Calculated properties

* olivine MnFeSiO4, T = 300 K: r2SCAN+U lattice heat conductivity 3.8 W/mK, lattice thermal conductivity without isotope scattering 3.8 W/mK, phonon thermal conductivity κph in grains of size 100 nm 3.1 W/mK, phononic thermal diffusivity 1.4 mm²/s, constant-volume heat capacity 2.66 MJ/(m³ K), anharmonic phonon linewidth as a percentage of phonon frequency (weighted by heat capacity) 3.2
* Ba2SrCa3 [Cmmm]: r²SCAN elastic constant C11 15.1 GPa, elastic constant C12 12.5 GPa, elastic constant C13 11.5 GPa, elastic constant C22 11.9 GPa, elastic constant C23 11.5 GPa, elastic constant C33 15.4 GPa
* NaLa2C3O9F [P-6m2]: EV93 theoretical minimum direct energy gap 3.555 eV
* WAl14 [P42/mnm]: r²SCAN mean atoms-in-molecules (AIM) charge on W -4.27 e, mean atoms-in-molecules (AIM) charge on Al 0.31 e